Simulation summary

We ran r2SCAN on CuMnTi2 (P4/mmm, #123) and found that its real dielectric function ε1(633 nm) is -3.5 and its imaginary dielectric function ε2(633 nm) is 14.
When Cl_{O} in C2H10N2O6P2Zn2 (P2_1/c, #14) (Wyckoff position 4e at (0.43, 0.73, 0.2), chemical potentials fixed by the host's decomposition products) is calculated with r²SCAN+rVV10 with HSE06 band edges, the E_form (EF at midgap) is 2.61 eV.
We ran r2SCAN on In substituting for Ir in IrAl3 (P63/mmc) (12.5% In) and found that its DOS within ~0.4 eV of EF is 0.206 states/eV per atom.
When SnHgSeTe (P3m1, #156) is calculated with PET-OMat-S (machine-learned potential), the second-order elastic constant C44 is 8.03 GPa, the isotropic Poisson ratio (VRH) is 0.402, the polycrystalline P-wave velocity is 2.338 km/s, the vt (polycrystal) is 0.949 km/s and the Debye temperature ΘD from the average sound velocity is 96.93 K.
When TiScN2 (Fd-3m, #227) is calculated with r2SCAN, the net spin moment is 0.00 Bohr magnetons per atom.
We ran r2SCAN on IrLa2Si3 (P6/mmm, #191) and found that its unscreened free-carrier plasma energy ħω_p is 2.74 eV, its energy of the lowest-lying plasmon is 14.11 eV, its percentage of solar radiation absorbed by an opaque slab is 50 %, its luminous transmittance of a 10 nm thick film is 24 %, its hyperbolic bandwidth is 0.00 eV and its average interband contribution to Im(ε) in the 800–2500 nm range is 23.
We ran PET-MAD-S 1.6 (machine-learned potential) on InAl3Se4 (Pm-3m, #221) (ε = +1.6% along [110], all other strain components zero) and found that its lowest zone-center optical phonon frequency (negative if imaginary) is 49.57 cm^-1.
When gamma-CuTi ((100) in-plane biaxial strain of +2.4%) is calculated with r2SCAN, the DOS within ~0.2 eV of EF is 0.594 states/eV per atom, the average band velocity magnitude at EF is 3.921 10⁵ m/s, the strain energy is 8.509 meV per atom and the mean in-plane normal stress in the tension-positive convention is 3.890 GPa.